Calculated properties

Dy2Al3Si2 (C2/m)
functional: r2SCAN
temperature coefficient of resistivity at 300 K: 0.39 % per K
ρ(77 K): 1.8 uOhm cm
electrical resistivity ρ at 300 K of a 8 nm wire oriented along the most favourable of the three axes: 39 uOhm cm
current-weighted carrier mean free path ℓ (300 K): 14 nm
τ_Drude (300 K): 17 fs
electronic thermal conductivity from the Wiedemann–Franz law at 300 K: 47 W m⁻¹ K⁻¹

WP2 (Cmc21)
functional: PBEsol + spin-orbit coupling
temperature coefficient of resistivity at 300 K: 0.42 % per K
ρ(77 K): 3.5 uOhm cm
electrical resistivity ρ at 300 K of a 8 nm wire oriented along the most favourable of the three axes: 64 uOhm cm
current-weighted carrier mean free path ℓ (300 K): 15 nm
τ_Drude (300 K): 25 fs
electronic thermal conductivity from the Wiedemann–Franz law at 300 K: 19 W m⁻¹ K⁻¹

AlMgY (P-62m, no. 189)
functional: r2SCAN
temperature coefficient of resistivity at 300 K: 0.37 % per K
ρ(77 K): 5.2 uOhm cm
current-weighted carrier mean free path ℓ (300 K): 21 nm
τ_Drude (300 K): 42 fs
electronic thermal conductivity from the Wiedemann–Franz law at 300 K: 21 W m⁻¹ K⁻¹
Drude plasma frequency: 1.8 eV

Sc3AsS2 (Immm, no. 71)
functional: r2SCAN
temperature coefficient of resistivity at 300 K: 0.38 % per K
ρ(77 K): 2.7 uOhm cm
electrical resistivity ρ at 300 K of a 8 nm wire oriented along the most favourable of the three axes: 31 uOhm cm
current-weighted carrier mean free path ℓ (300 K): 5.5 nm
τ_Drude (300 K): 7.8 fs
electronic thermal conductivity from the Wiedemann–Franz law at 300 K: 33 W m⁻¹ K⁻¹

beta-SnLi
functional: PBEsol + spin-orbit coupling
temperature coefficient of resistivity at 300 K: 0.35 % per K
ρ(77 K): 4.3 uOhm cm
electrical resistivity ρ at 300 K of a 8 nm wire oriented along the most favourable of the three axes: 45 uOhm cm
current-weighted carrier mean free path ℓ (300 K): 9.7 nm
τ_Drude (300 K): 10 fs
electronic thermal conductivity from the Wiedemann–Franz law at 300 K: 33 W m⁻¹ K⁻¹

Mg17CaBa (R3m, no. 160)
functional: r2SCAN
temperature coefficient of resistivity at 300 K: 0.37 % per K
ρ(77 K): 3.9 uOhm cm
electrical resistivity ρ at 300 K of a 8 nm wire oriented along the most favourable of the three axes: 46 uOhm cm
current-weighted carrier mean free path ℓ (300 K): 8.3 nm
τ_Drude (300 K): 14 fs
electronic thermal conductivity from the Wiedemann–Franz law at 300 K: 28 W m⁻¹ K⁻¹

L12 Ru3Nb
functional: r2SCAN
temperature coefficient of resistivity at 300 K: 0.36 % per K
ρ(77 K): 2.0 uOhm cm
electrical resistivity ρ at 300 K of a 8 nm wire oriented along the most favourable of the three axes: 20 uOhm cm
current-weighted carrier mean free path ℓ (300 K): 4.9 nm
τ_Drude (300 K): 5.7 fs
electronic thermal conductivity from the Wiedemann–Franz law at 300 K: 56 W m⁻¹ K⁻¹